Within r2SCAN, the (0 1 0) Ni₃Pt surface (space group No. 47) (half a layer of Ni termination above NiPt) is found to have a mean in-plane tensile surface stress of 1.5 N/m.
the (0 0 1) AgZn₂AlTe₄ surface (space group No. 121) (half a layer of Zn termination above 2 Te) was studied in r2SCAN+rVV10, where its mean in-plane tensile surface stress equals 0.1 N/m.
The (10-10) surface of Mn2GeC (space group P63/mmc) (ending in Ge (out of Mn2Ge) over 2 Mn (out of Mn2Ge) and 2 C) was studied in r2SCAN, where its mean in-plane tensile surface stress equals 1.1 N/m.
Within r2SCAN, the (001) surface of Sr2NiReO6 (space group I4/m) (ending in half a plane of Sr2O2 over NiReO4) is found to have a mean in-plane tensile surface stress of 0.2 N/m.
The (010) surface of LaRh (space group Cmcm) (ending in La over Rh) was studied in r2SCAN, where its mean in-plane tensile surface stress equals 2.1 N/m.
the (1 1 0) AgHg₂BS₄ surface (space group No. 31) (Ag termination above S) was studied in r2SCAN, where its mean in-plane tensile surface stress equals -0.2 N/m.
the (1 1 0) Sr₃Al₂As₄ surface (space group No. 15) (AlAs termination above Sr) was studied in r2SCAN+rVV10, where its mean in-plane tensile surface stress equals 0.9 N/m.
the (1 1 0) Y₂RuZn₄ surface (space group No. 129) (half a layer of YZn₂ termination above Zn) was studied in r2SCAN, where its mean in-plane tensile surface stress equals 0.7 N/m.
The (010) surface of FeTaO4 (space group P2/c) (ending in 2 O over Fe) was studied in r2SCAN+U, where its mean in-plane tensile surface stress equals 2.2 N/m.
the (0 0 1) Ba₃Fe₂O₆ surface (space group No. 139) (O termination above Ba) was studied in r2SCAN+U, where its mean in-plane tensile surface stress equals 1.1 N/m.
The (001) surface of orthorhombic Sb2Se3 (space group Pnma) (ending in Se over Sb) was studied in r2SCAN+rVV10, where its mean in-plane tensile surface stress equals 0.3 N/m.
the (1 0 1) Pt₂ZnAl surface (space group No. 123) (half a layer of Zn termination above Pt) was studied in r2SCAN, where its mean in-plane tensile surface stress equals 3.8 N/m.
Within r2SCAN+rVV10, the (010) surface of AgCrP2S6 (space group P2/c) (ending in Ag over 2 S) is found to have a mean in-plane tensile surface stress of 0.2 N/m.
Within r2SCAN, the (0001) Ca₂RhAl₃ surface (space group No. 194) (half a layer of Rh termination above Ca) is found to have a mean in-plane tensile surface stress of 1.0 N/m.
the (101̄1) WRh₃ surface (space group No. 194) (2 Rh termination above WRh) was studied in r2SCAN, where its mean in-plane tensile surface stress equals 4.0 N/m.
Within r2SCAN, the (0001) SmAu₃Al₇ surface (space group No. 167) (half a layer of Sm termination above 3 Al) is found to have a mean in-plane tensile surface stress of 1.2 N/m.
Within r2SCAN, the (1 0 2) SrAgAl₆ surface (space group No. 123) (Al termination above Al and Al) is found to have a mean in-plane tensile surface stress of 0.6 N/m.
Within r2SCAN, the (1 0 0) Pd₃B surface (space group No. 62) (Pd termination above B) is found to have a mean in-plane tensile surface stress of 1.8 N/m.
Within r2SCAN, the (1 1 0) HgBeS₂ surface (space group No. 122) (S termination above HgBe) is found to have a mean in-plane tensile surface stress of 0.4 N/m.
The (112) surface of YCo2AsN (space group Cmcm) (ending in CoAs over YCo) was studied in r2SCAN, where its mean in-plane tensile surface stress equals 0.9 N/m.
Within r2SCAN, the (101̄1) 3R-silver nickelate surface (space group No. 166) (half a layer of Ni termination above O) is found to have a mean in-plane tensile surface stress of -0.1 N/m.